r2SCAN run on Eu3Pd2 (R-3) finished: magnetisation = 1.83 T, spin polarisation at Fermi level = 36 %
r2SCAN run on LiCu₂TaTe₄ (lithium copper tantalum telluride) (P4̄2m, no. 111), carriers: holes, per-atom: 0.1 finished: superconducting temperature with 0.1 holes per atom in r2SCAN = 2.0 K, superconducting temperature by anisotropic theory with 0.1 holes per atom in r2SCAN = 1.9 K, electron-phonon coupling λ with 0.1 holes per atom in r2SCAN = 0.67, logarithmic mean energy of the phonons that couple with 0.1 holes per atom in r2SCAN = 6.4 meV
PBEsol run on Tl₂TeCl₂Br₄ (I4/m, no. 87) finished: volume = 31 Å³/atom
r2SCAN run on MnCoGe₄ (manganese cobalt germanide) (I4/m, no. 87) finished: log moment slope with log volume = 1.22, hydrostatic bulk modulus = 98.9 GPa
r2SCAN run on Mg6Pd5As (Immm) finished: states at the Fermi level = 0.31 per eV per atom
r2SCAN shifted to the HSE06 gap run on Cs₂Sr₂IrO₆ (cesium strontium iridium oxide) (C2/m, no. 12) finished: refractive index at 589 nm (at 42° from c) = 2.17, refractive index at 589 nm (at 27° from a) = 2.21, refractive index at 589 nm (along b) = 2.31
r2SCAN run on La₄PdO₇ (lanthanum palladium oxide) (C2/m, no. 12) (remark: has imaginary modes) finished: electronic permittivity = 5.18, refractive index = 2.28, birefringence = 0.232, reflectance below the gap = 0.152, electronic polarisability = 25.8 Å³ per formula unit, highest polar longitudinal frequency = 644 cm-1
r2SCAN run on Rb₄PaO₅ (rubidium protactinium oxide) (I4, no. 79) finished: nearest neighbours (Pa–O) = 2.09 Å, nearest neighbours (Rb–O) = 2.82 Å
WC run on SbRh3 (Pm-3m) finished: density of states within about 0.2 eV of the Fermi level = 0.607 states/eV per atom, mean Fermi velocity = 3.139 10⁵ m/s
r2SCAN+rVV10 run on CaPt2In7 (I4/mmm) finished: volume = 23 Å³/atom
r2SCAN run on PuCuPO (P4/nmm, no. 129) finished: states at Fermi level with spin-orbit coupling = 0.63 per eV per atom
r2SCAN+rVV10 run on Rb₂SnSeS₂ (C2/m, no. 12) finished: mean Bader basin volume (Rb) = 29.6 Å³, mean Bader basin volume (Sn) = 19.6 Å³, mean Bader basin volume (Se) = 44.9 Å³, mean Bader basin volume (S) = 38.0 Å³
r2SCAN+rVV10 run on HgCd2SeS2 (Cmc21), at 300 K finished: lattice thermal conductivity = 0.91 W/(m K), isotopically pure lattice thermal conductivity = 0.92 W/(m K), lattice thermal conductivity in 100 nm grains = 0.75 W/(m K), lattice thermal diffusivity = 0.61 mm²/s, isochoric heat capacity = 1.49 MJ/(m³ K), heat capacity weighted anharmonic linewidth percent of frequency = 3.5
PBEsol+U run on paramontroseite VO₂, -2.4% biaxial strain in the (010) plane finished: magnetic moment = 0.3 μB/atom
r2SCAN+rVV10 run on YInTe₃ (yttrium indium telluride) (R3m, no. 160) finished: volume = 35 Å³/atom
r2SCAN run on RbAg₂H₂F (I4/mmm, no. 139) (remark: doubtful: two programs disagree under PBEsol) finished: mean electronic relative permittivity = 5.992, long-wavelength refractive index (mean over directions) = 2.448
PBEsol run on Lu-Nb-V-Co compound Lu₂NbVCo₈ (P4̄m2, no. 115), 1 + 1 superlattice finished: volume = 13 Å³/atom
r2SCAN run on Ti-Co-Ir-Al compound TiCoIrAl (Pmmm, no. 47) finished: formation energy = -0.8 eV/atom
r2SCAN run on ErNiGe₂ (erbium nickel germanide) (Cmcm, no. 63) finished: states at the Fermi level = 0.37 per eV per atom
r2SCAN+rVV10 run on TlAuCl₂ (thallium gold chloride) (R3̄m, no. 166) finished: band centre from the valence band top (filled shells, Cl 3p) = -2.69 eV
HSE06 run on zincblende Si₀.₅Ge₀.₅, vacancy-F pair (V_Ge–Fᵢ), an ordered alloy (remark: v_Ge–F_i can rearrange into a lower defect; v_Ge(-1) can rearrange into a lower defect; F_i can rearrange into a lower defect) finished: binding energy (positive if they attract) (Fermi level at mid-gap) = 2.84 eV
HSE06 run on BaZnF₄ (barium zinc fluoride) (I4/mcm, no. 140) finished: calculated least direct gap = 6.78 eV, calculated band gap with spin-orbit coupling = 6.75 eV
r2SCAN run on PtAu2Sn2Sb2 (C2/m) finished: calculated band gap = 0.0 eV
r2SCAN+U run on TlMn₃(CO₃)₄ (R32, no. 155) finished: nearest neighbours (C–O) = 1.28 Å, nearest neighbours (Mn–O) = 2.11 Å, nearest neighbours (Tl–O) = 2.53 Å